CuNd₂CsSe₄ (Cmcm, #63) was studied in r2SCAN+rVV10 shifted to the HSE06 gap, where its refractive index along the a axis at 589 nm equals 2.76, its b-axis refractive index at 589 nm equals 2.62 and its refractive index nc at 589 nm equals 2.86. Ti2AuAl (P4/mmm) was studied in r2SCAN meta-GGA, where its hyperbolic window width equals 0.00 eV and its mean ε2 over 800–2500 nm (interband only, no Drude term) equals 29. Within a search for hops corrected in HSE06 (with a learned potential, which alone relaxed some or all structures), MnF₂ (Pbca, #61) (ion: F, by: vacancy, directions: 1) is found to have an Em(V_F) along the lowest-barrier path (HSE06) of 0.09 eV. USr₂Na₃Te₆ (C2/m, #12) was studied in HSE06 hybrid DFT, where its computed bandgap energy equals 1.4 eV.